Cu3Ga3SiSe8 (P-4, no. 81) | RS-DDH | calculated bandgap 1.84 eV
Cu2GaAlS4 (I-42m, no. 121) | GW (G₀W₀@r2SCAN) | calculated bandgap 1.83 eV
Rb2CdU2Se6 (C2/m) | r2SCAN+rVV10 | calculated bandgap 0.00 eV
Tl3LaAc2Te6 (C2/m) | r2SCAN+rVV10 | calculated bandgap 1.38 eV
Sr2MnPaS6 (P21/c, no. 14) | DFT (r2SCAN) | calculated bandgap 0.00 eV
ScIn2SiS2 (C2/c, no. 15), under 1 GPa | DFT-LDA | calculated bandgap 0.00 eV
Cu2InAlS4 (I-4, no. 82) | hybrid DFT (HSE06) | calculated bandgap 2.07 eV
Sr2CdNpO6 (P21/c, no. 14) | DFT (r2SCAN) | calculated bandgap 2.25 eV
CaGa4Se7 (Pmn21, no. 31) | hybrid DFT (HSE06) | calculated bandgap 2.86 eV
LuInF6 (Fm-3m, no. 225) | r2SCAN0 | calculated bandgap 9.27 eV
ordered In0.5Al0.5Te (R-3m, no. 166) | TASK | calculated bandgap 0.00 eV
strontium stannate (R-3, no. 148) | WC | calculated bandgap 2.79 eV; vs observed: SrSnO3 (Pnma): band gap = 4.0 eV (approximate value)